We ran r2SCAN+rVV10 on CdRbBr$_3$ in Pnma, no. 62 and found that its √⟨u_a²⟩ of Br at 298 K is 0.149 Å, its Br rms displacement from equilibrium along b, ⟨u_b²⟩^(1/2), at 298 K is 0.143 Å and its rms vibrational amplitude of bromine in the c direction at 298 K is 0.141 Å. We ran r2SCAN+U on KGe$_2$V$_3$O$_9$ in P6$_3$/mmc, no. 194 and found that its rms vibrational amplitude of potassium in the c direction at 298 K is 0.100 Å, its r.m.s. amplitude of thermal vibration of K transverse to the c-axis at T = 298 K is 0.187 Å, its rms vibrational amplitude of germanium in the c direction at 298 K is 0.060 Å, its r.m.s. amplitude of thermal vibration of Ge transverse to the c-axis at T = 298 K is 0.067 Å, its rms vibrational amplitude of vanadium in the c direction at 298 K is 0.089 Å and its r.m.s. amplitude of thermal vibration of V transverse to the c-axis at T = 298 K is 0.062 Å. We ran r2SCAN+U on UB$_4$O$_8$ in C2/c, no. 15 and found that its √⟨u_a²⟩ of O at 298 K is 0.065 Å, its O rms displacement from equilibrium along b, ⟨u_b²⟩^(1/2), at 298 K is 0.065 Å and its rms vibrational amplitude of oxygen in the c direction at 298 K is 0.065 Å. We ran r2SCAN meta-GGA on IrCa$_3$O$_6$ in P2$_1$/c, no. 14 and found that its √⟨u_a²⟩ of O at 298 K is 0.091 Å, its O rms displacement from equilibrium along b, ⟨u_b²⟩^(1/2), at 298 K is 0.088 Å and its rms vibrational amplitude of oxygen in the c direction at 298 K is 0.094 Å. When CrSi2-type NbGe$_2$ is calculated with r2SCAN meta-GGA, the rms vibrational amplitude of niobium in the c direction at 298 K is 0.055 Å, the r.m.s. amplitude of thermal vibration of Nb transverse to the c-axis at T = 298 K is 0.058 Å, the rms vibrational amplitude of germanium in the c direction at 298 K is 0.063 Å and the r.m.s. amplitude of thermal vibration of Ge transverse to the c-axis at T = 298 K is 0.071 Å. We ran r2SCAN meta-GGA on YbCaH$_2$Cl$_2$ in P4mm, no. 99 and found that its rms vibrational amplitude of chlorine in the c direction at 298 K is 0.112 Å and its r.m.s. amplitude of thermal vibration of Cl transverse to the c-axis at T = 298 K is 0.100 Å. When CaNi$_2$O$_5$ in Pmmn, no. 59 is calculated with r2SCAN+U, the √⟨u_a²⟩ of O at 298 K is 0.091 Å, the O rms displacement from equilibrium along b, ⟨u_b²⟩^(1/2), at 298 K is 0.085 Å and the rms vibrational amplitude of oxygen in the c direction at 298 K is 0.094 Å. We ran r2SCAN meta-GGA on Mn$_3$B$_4$ in Immm, no. 71 and found that its √⟨u_a²⟩ of Mn at 298 K is 0.053 Å, its Mn rms displacement from equilibrium along b, ⟨u_b²⟩^(1/2), at 298 K is 0.053 Å, its rms vibrational amplitude of manganese in the c direction at 298 K is 0.051 Å, its √⟨u_a²⟩ of B at 298 K is 0.057 Å, its B rms displacement from equilibrium along b, ⟨u_b²⟩^(1/2), at 298 K is 0.066 Å and its rms vibrational amplitude of boron in the c direction at 298 K is 0.061 Å. We ran r2SCAN+U on TiNa$_2$Cl$_4$ in Pbam, no. 55 and found that its √⟨u_a²⟩ of Na at 298 K is 0.150 Å, its Na rms displacement from equilibrium along b, ⟨u_b²⟩^(1/2), at 298 K is 0.202 Å, its rms vibrational amplitude of sodium in the c direction at 298 K is 0.143 Å, its √⟨u_a²⟩ of Ti at 298 K is 0.118 Å, its Ti rms displacement from equilibrium along b, ⟨u_b²⟩^(1/2), at 298 K is 0.117 Å and its rms vibrational amplitude of titanium in the c direction at 298 K is 0.110 Å. When CrNb$_4$Si$_3$ in I4/mcm, no. 140 is calculated with r2SCAN meta-GGA, the rms vibrational amplitude of niobium in the c direction at 298 K is 0.059 Å, the r.m.s. amplitude of thermal vibration of Nb transverse to the c-axis at T = 298 K is 0.054 Å, the rms vibrational amplitude of chromium in the c direction at 298 K is 0.061 Å, the r.m.s. amplitude of thermal vibration of Cr transverse to the c-axis at T = 298 K is 0.065 Å, the rms vibrational amplitude of silicon in the c direction at 298 K is 0.070 Å and the r.m.s. amplitude of thermal vibration of Si transverse to the c-axis at T = 298 K is 0.061 Å. When PtSiSb in Pbca, no. 61 is calculated with r2SCAN meta-GGA, the √⟨u_a²⟩ of Sb at 298 K is 0.063 Å, the Sb rms displacement from equilibrium along b, ⟨u_b²⟩^(1/2), at 298 K is 0.065 Å and the rms vibrational amplitude of antimony in the c direction at 298 K is 0.068 Å. We ran r2SCAN+rVV10 on ZrGeTeSe$_3$ in Cmc2$_1$, no. 36 and found that its √⟨u_a²⟩ of Te at 298 K is 0.104 Å, its Te rms displacement from equilibrium along b, ⟨u_b²⟩^(1/2), at 298 K is 0.121 Å, its rms vibrational amplitude of tellurium in the c direction at 298 K is 0.095 Å, its √⟨u_a²⟩ of Se at 298 K is 0.096 Å, its Se rms displacement from equilibrium along b, ⟨u_b²⟩^(1/2), at 298 K is 0.106 Å and its rms vibrational amplitude of selenium in the c direction at 298 K is 0.103 Å. We ran r2SCAN meta-GGA on Ni$_7$CoSi$_8$ in P$\bar{1}$, no. 2 and found that its √⟨u_a²⟩ of Co at 298 K is 0.058 Å, its Co rms displacement from equilibrium along b, ⟨u_b²⟩^(1/2), at 298 K is 0.056 Å, its rms vibrational amplitude of cobalt in the c direction at 298 K is 0.067 Å, its √⟨u_a²⟩ of Ni at 298 K is 0.062 Å, its Ni rms displacement from equilibrium along b, ⟨u_b²⟩^(1/2), at 298 K is 0.062 Å and its rms vibrational amplitude of nickel in the c direction at 298 K is 0.070 Å. We ran r2SCAN meta-GGA on Ba2Ag2TeSeF2 in P4mm and found that its rms vibrational amplitude of silver in the c direction at 298 K is 0.147 Å, its r.m.s. amplitude of thermal vibration of Ag transverse to the c-axis at T = 298 K is 0.176 Å, its rms vibrational amplitude of barium in the c direction at 298 K is 0.116 Å, its r.m.s. amplitude of thermal vibration of Ba transverse to the c-axis at T = 298 K is 0.099 Å, its rms vibrational amplitude of tellurium in the c direction at 298 K is 0.125 Å and its r.m.s. amplitude of thermal vibration of Te transverse to the c-axis at T = 298 K is 0.107 Å. We ran r2SCAN+U on CrBiGeO$_6$ in P4$_2$nm, no. 102 and found that its rms vibrational amplitude of bismuth in the c direction at 298 K is 0.047 Å, its r.m.s. amplitude of thermal vibration of Bi transverse to the c-axis at T = 298 K is 0.056 Å, its rms vibrational amplitude of chromium in the c direction at 298 K is 0.049 Å, its r.m.s. amplitude of thermal vibration of Cr transverse to the c-axis at T = 298 K is 0.056 Å, its rms vibrational amplitude of germanium in the c direction at 298 K is 0.049 Å and its r.m.s. amplitude of thermal vibration of Ge transverse to the c-axis at T = 298 K is 0.058 Å. We ran r2SCAN+rVV10 on RhNaRb$_2$Cl$_6$ in P$\bar{3}$m1, no. 164 and found that its rms vibrational amplitude of chlorine in the c direction at 298 K is 0.179 Å and its r.m.s. amplitude of thermal vibration of Cl transverse to the c-axis at T = 298 K is 0.147 Å.